First-principles data

[r²SCAN] BaNi4As2 in #166: resistivity times mean free path along worst axis = 81.8 ×10⁻¹⁶ Ω m²
[HSE06] Zr2W2C3 in #44: computed band gap = 0.00 eV
[HSE06] brownmillerite-type Ca2Cr2O5: computed least direct gap = 2.48 eV
[r²SCAN] Ca3Ga4Ge4 in C2/m: elastic constant (C11) = 112 GPa, elastic constant (C12) = 41.2 GPa, elastic constant (C13) = 31.8 GPa, elastic constant (C22) = 105 GPa, elastic constant (C23) = 37.1 GPa, elastic constant (C33) = 75.5 GPa
[HSE06] TlLaO3 in P21/m: volume = 18.2 Å³ per atom
[r2SCAN+SOC] Fe3NiN in Cmcm: orbital moments (spins along c, Ni) = 0.069 μB, orbital moments (spins along c, N) = 0.004 μB, orbital moments (spins along a, Ni) = 0.060 μB, orbital moments (spins along a, N) = 0.002 μB
[r2SCAN+rVV10] K4CuAuSb2 in C2/m: electron density of states mass = 0.49 m_e, effective density of conduction states at 300 K = 8.6e+18 per cm³, distance to the next conduction band = 0.33 eV, hole mass = 1.8 m_e, hole density of states mass = 1.7 m_e, effective density of valence states at 300 K = 5.4e+19 per cm³
[r2SCAN shifted to the HSE06 gap] K3CrRh2Se6 in #12: refractive index at 589 nm (perpendicular to the ab plane) = 2.99, refractive index at 589 nm (at 31° from a) = 3.91, refractive index at 589 nm (at 31° from b) = 3.92